Simulation summary

At the GFN1-xTB (tight binding) level, GaAlInP3 in P1 shows a unit cell volume (Z = 4) of 554.9 Å³.
According to r2SCAN+rVV10, Cl in Pbca, orthorhombic (remark: doubtful: it relaxed to a cell whose proportions differ from the given one's by over 8%) has a unit cell volume (16 atoms) of 423.7 Å³.
At the LAK level, ordered Zr<sub>0.5</sub>Ti<sub>0.5</sub>Si<sub>2</sub> in Amm2, orthorhombic shows a unit cell volume (12 atoms) of 188.6 Å³.
At the MS1 level, ZrVSn in I4/mmm, tetragonal shows a unit cell volume of 233.0 Å³, a number of atoms in the cell of 12 and a volume per atom of 19.42 Å³.